Mg2Mn2Te3Se in Fmm2 / GGA-PBEsol (remark: not the ground state) / unit cell volume (32 atoms) 961.4 Å³ / volume per atom 30.04 Å³
trigonal BaSn2Te3 in P-3m1 / TM / volume of the conventional unit cell 209.9 Å³ / number of formula units Z 1 / volume per atom 34.99 Å³
monoclinic Ga2AlTaSb2O12 in P2/c / r²SCAN / cell volume (Z = 2) 375.5 Å³
Na3LiH4 in Pm-3m / GGA-PBE / volume of the unit cell 102.8 Å³ / number of formula units Z 1 / volume per atom 12.85 Å³
NpCo2Si2 in I4/mmm / r²SCAN (remark: not the ground state) / volume of the conventional unit cell 145.8 Å³ / number of formula units Z 2
trigonal RhCoNiAl3 in P3m1 / r²SCAN (remark: doubtful) / conventional cell volume (6 atoms) 73.91 Å³
monoclinic Ta2O5 in Cm / SevenNet-l3i5+D3(BJ) (machine-learned potential) / cell volume V (42 atoms) 545.1 Å³ / volume per atom 12.98 Å³
AuGaTe2 in R-3m / GGA-PBE / unit cell volume (hexagonal axes, Z = 3) 299.4 Å³